{"formula": "ordered AuIn0.5Ga0.5S2", "sg": "I-4, #82", "case": "using the Ag2InGaS4 cell parameters", "xc": "DFT-HSE06", "calculated smallest valence-to-conduction band gap at the same k-point [eV]": 0.643}
{"formula": "SnGe2SiS8", "sg": "P-4", "case": "on the lattice of SnGe2SiSe8", "xc": "PBE0-1/3", "calculated smallest valence-to-conduction band gap at the same k-point [eV]": 4.763, "median optical transition energy [eV]": 8.029}
{"formula": "KLuO2", "sg": "P63/mmc, #194", "case": "[1-100]–[11-20] shear strain: +4.5%", "xc": "B3PW91", "calculated smallest valence-to-conduction band gap at the same k-point [eV]": 5.600}
{"formula": "A-type Y2O3", "case": "under uniaxial strain of -2% in the [11-20] direction", "xc": "GLLB-SC", "calculated smallest valence-to-conduction band gap at the same k-point [eV]": 7.734, "experiment": "unstrained Y2O3 (Ia-3): band gap = 5.6 eV (approximate)"}
{"formula": "ordered Ta1.5Nb0.5O5", "sg": "Cm, #8", "case": "under biaxial strain of +1.6% in the (001) plane", "xc": "DFT-HSE06", "calculated smallest valence-to-conduction band gap at the same k-point [eV]": 3.209, "energy difference ΔE with respect to the unstrained lattice [meV atom⁻¹]": 11.27, "⟨σ_∥⟩ (tension positive) [GPa]": 8.302}
{"formula": "CrRuP", "sg": "Pnma, #62", "case": "under biaxial strain of +1.6% in the (001) plane", "xc": "DFT-PBEsol", "calculated smallest valence-to-conduction band gap at the same k-point [eV]": 0.309}
{"formula": "NaLiSrSiO4", "sg": "I-4, #82", "case": "under biaxial strain of -2% in the (001) plane", "xc": "DFT-PBEsol", "calculated smallest valence-to-conduction band gap at the same k-point [eV]": 5.032}
{"formula": "Li2BeZnSb2", "sg": "P-4m2", "xc": "DFT-HSE06", "calculated smallest valence-to-conduction band gap at the same k-point [eV]": 1.345}
{"formula": "C4H5BrN2O", "sg": "P-1, #2", "case": "at 1 GPa", "xc": "HSE06+D3(BJ)", "calculated smallest valence-to-conduction band gap at the same k-point [eV]": 4.952}
{"formula": "SnY4S7", "sg": "P-3m1, #164", "case": "at 1.5 GPa", "xc": "rev-vdW-DF2", "calculated smallest valence-to-conduction band gap at the same k-point [eV]": 1.458}
{"formula": "GaAlNAs", "sg": "Cc, #9", "xc": "GW (G0W0@HSE06)", "calculated smallest valence-to-conduction band gap at the same k-point [eV]": 2.300}
{"formula": "Zn4SSe2Te", "sg": "I-42m", "xc": "r²SCAN0+SOC", "calculated smallest valence-to-conduction band gap at the same k-point [eV]": 3.254}
{"formula": "LiN3", "sg": "R-3m, #166", "xc": "SCAN+rVV10", "calculated smallest valence-to-conduction band gap at the same k-point [eV]": 4.487}
{"formula": "ordered Mg0.25Cd0.75S0.5Se0.5", "sg": "Fmm2, #42", "xc": "DFT-HSE06", "calculated smallest valence-to-conduction band gap at the same k-point [eV]": 2.239}
{"formula": "half-Heusler ZrRhBi", "case": "(001) biaxial strain, ε_∥ = +2%, ε_⊥ = 0", "xc": "optB88-vdW", "calculated smallest valence-to-conduction band gap at the same k-point [eV]": 0.665}
{"formula": "YInGa2N4", "sg": "I-4", "xc": "DFT-HSE06", "calculated smallest valence-to-conduction band gap at the same k-point [eV]": 2.618}
{"formula": "Na2AuGaF6", "sg": "C2/m, #12", "case": "under biaxial strain of -1% in the (100) plane", "xc": "DFT-HSE06", "calculated smallest valence-to-conduction band gap at the same k-point [eV]": 4.720, "energy difference ΔE with respect to the unstrained lattice [meV atom⁻¹]": 0.789, "⟨σ_∥⟩ (tension positive) [GPa]": -0.533}
{"formula": "ordered BeZn0.5Cd0.5S2", "sg": "Pm, #6", "xc": "sX-LDA", "calculated smallest valence-to-conduction band gap at the same k-point [eV]": 3.109}
{"formula": "CdZn2S2Se", "sg": "C222, #21", "case": "(001) biaxial strain, ε_∥ = +1.5%, ε_⊥ = 0", "xc": "HISS", "calculated smallest valence-to-conduction band gap at the same k-point [eV]": 2.254, "energy difference ΔE with respect to the unstrained lattice [meV atom⁻¹]": 4.678, "⟨σ_∥⟩ (tension positive) [GPa]": 2.406}
{"formula": "SrAlInSnO6", "sg": "R3, #146", "case": "(11-20) biaxial strain, ε_∥ = +2%, ε_⊥ = 0", "xc": "optB88-vdW", "calculated smallest valence-to-conduction band gap at the same k-point [eV]": 2.774}
{"formula": "BaTl2MoWO8", "sg": "R3m, #160", "xc": "r²SCAN50", "calculated smallest valence-to-conduction band gap at the same k-point [eV]": 7.801}
{"formula": "BaNiF6", "sg": "R-3m, #166", "xc": "DFT (LDA)", "calculated smallest valence-to-conduction band gap at the same k-point [eV]": 1.218}
{"formula": "SrAgP", "sg": "P63/mmc, #194", "xc": "PBE0", "calculated smallest valence-to-conduction band gap at the same k-point [eV]": 1.499}
{"formula": "Hf2TiSiC4", "sg": "P3m1", "xc": "rSCAN", "calculated smallest valence-to-conduction band gap at the same k-point [eV]": 1.309}
{"formula": "PbCdSe2", "sg": "P3m1", "xc": "HSE06@PBE", "calculated smallest valence-to-conduction band gap at the same k-point [eV]": 2.200}
{"formula": "MgPb3S3Se", "sg": "R3m, #160", "xc": "DFT-HSE06", "calculated smallest valence-to-conduction band gap at the same k-point [eV]": 1.147}
{"formula": "HInSe2", "sg": "R3m", "xc": "DFT-HSE06", "calculated smallest valence-to-conduction band gap at the same k-point [eV]": 2.138}
{"formula": "BaGe7P12", "sg": "R-3, #148", "xc": "DFT-HSE06", "calculated smallest valence-to-conduction band gap at the same k-point [eV]": 1.775}
{"formula": "AlSbSe", "sg": "P21/m", "xc": "HSE06+D3", "calculated smallest valence-to-conduction band gap at the same k-point [eV]": 2.286}
{"formula": "CuLi2IrH6", "sg": "P-3m1, #164", "case": "using the NaLi2IrH6 cell parameters", "xc": "DFT-HSE06", "calculated smallest valence-to-conduction band gap at the same k-point [eV]": 3.781}
{"formula": "ordered Sc0.5Al0.5N", "sg": "P3m1, #156", "case": "-2.25% [11-20] uniaxial strain, lateral dimensions fixed", "xc": "DFT-HSE06", "calculated smallest valence-to-conduction band gap at the same k-point [eV]": 4.391}
{"formula": "HfMnCoGe", "sg": "F-43m", "xc": "DFT-HSE06", "calculated smallest valence-to-conduction band gap at the same k-point [eV]": 1.520}